Computed values

Formula  Space group  Functional  Result
Ce₂Sm₂C₂Br₂Cl₃  C2/m  r2SCAN+rVV10  E_form -1.8 eV atom⁻¹
Sr₂CuAsP  Pmmn  r2SCAN+rVV10  bare conduction-electron plasma energy E_p 2.59 eV; minimum unscreened ħω_p over polarizations 0.86 eV; lowest plasmon frequency 1.65 eV; transparency window width above the plasmon energy 0.00 eV; solar-weighted absorptance of an optically thick sample 65 %; VLT (10 nm film) 58 %
C₁₆H₂₀ClNO₂  P-1  HSE  theoretical energy band gap 4.6 eV
CaSi  P2₁2₁2₁  HSE  theoretical energy band gap 0.8 eV